HfRh3 in Pm-3m, cubic | LAK | cell volume V (4 atoms) 62.86 Å³
LaAs2O4Br in P4/mmm | MACE-MPA-0 (machine-learned potential) | cell volume V 126.6 Å³ | number of atoms in the cell 8 | volume per atom 15.82 Å³
SrFe4Sb12 in Im-3, cubic | PBE | cell volume V (Z = 2) 783.7 Å³
Sn2GeO4 in Pc, monoclinic | r²SCAN+rVV10 | cell volume V 222.3 Å³ | number of formula units Z 2
UPdAu4 in F-43m, cubic | PBEsol | cell volume V 440.9 Å³ | number of formula units Z 4 | volume per atom 18.37 Å³
Cu2GeTe3 in P31m | SOGGA | cell volume V (12 atoms) 311.6 Å³
Mg4Ag6InHg in P2/m, monoclinic | PBEsol | cell volume V (Z = 1) 215.5 Å³
Ag2HgO2 in I4/mmm, tetragonal | PBE | cell volume V 166.0 Å³ | number of atoms in the cell 10
tetragonal CsAuI3 perovskite in I4/mmm | rev-vdW-DF2 | cell volume V 813.2 Å³ | number of formula units Z 4
Ti2IrCu in P4/mmm | PBEsol | cell volume V (Z = 1) 56.94 Å³
Dy2FeCo3 in R-3m | r²SCAN | cell volume V (hexagonal axes) 278.6 Å³ | number of atoms in the cell 18
Cs2CdGe3Se8 in P212121 | PBE+D3 | cell volume V (Z = 4) 1724 Å³